When Ba3Fe3TaSi2O14 (P321) is calculated with r²SCAN+U, the gap slope with pressure is -8.7 meV/GPa, the theoretical gap slope with log volume is 0.80 eV, the theoretical least direct gap slope with log volume is 0.61 eV, the log moment slope with log volume is 0.06 and the hydrostatic bulk modulus is 92.1 GPa.

When C9H11FN2O3 (P-1) is calculated with r²SCAN+rVV10, the gap slope with pressure is -57.0 meV/GPa, the theoretical gap slope with log volume is 0.72 eV, the theoretical least direct gap slope with log volume is 0.75 eV and the hydrostatic bulk modulus is 12.7 GPa.

We ran r2SCAN on CsAu(NH3) (C2/c) and found that its gap slope with pressure is -8.6 meV/GPa, its theoretical gap slope with log volume is 0.12 eV, its theoretical least direct gap slope with log volume is -0.65 eV and its hydrostatic bulk modulus is 14.3 GPa.

We ran r²SCAN+rVV10 on Sr5As2OS (P4/mmm) and found that its gap slope with pressure is -29.4 meV/GPa, its theoretical gap slope with log volume is 1.49 eV, its theoretical least direct gap slope with log volume is 1.49 eV and its hydrostatic bulk modulus is 50.8 GPa.

When BaSrLaBiO6 (Pc) is calculated with r2SCAN, the gap slope with pressure is 59.8 meV/GPa, the theoretical gap slope with log volume is -6.41 eV, the theoretical least direct gap slope with log volume is -6.17 eV and the hydrostatic bulk modulus is 107 GPa.

We ran r2SCAN on ScGeF7 (P21/m) and found that its gap slope with pressure is 107 meV/GPa, its theoretical gap slope with log volume is -9.86 eV and its hydrostatic bulk modulus is 92.4 GPa.

When BaIn2HfF8 (P2/m) is calculated with r2SCAN, the gap slope with pressure is -34.6 meV/GPa, the theoretical gap slope with log volume is 0.95 eV, the theoretical least direct gap slope with log volume is 0.29 eV and the hydrostatic bulk modulus is 27.4 GPa.

When NaIrCdH6 (sodium iridium cadmium hydride) (F-43m) is calculated with r2SCAN, the gap slope with pressure is -26.6 meV/GPa, the theoretical gap slope with log volume is 1.61 eV, the theoretical least direct gap slope with log volume is -0.78 eV and the hydrostatic bulk modulus is 60.6 GPa.

When Ba4Mn3HfO12 (R-3m) is calculated with r²SCAN+U, the gap slope with pressure is 37.0 meV/GPa, the theoretical gap slope with log volume is -5.00 eV, the theoretical least direct gap slope with log volume is -3.98 eV, the log moment slope with log volume is 0.40 and the hydrostatic bulk modulus is 135 GPa.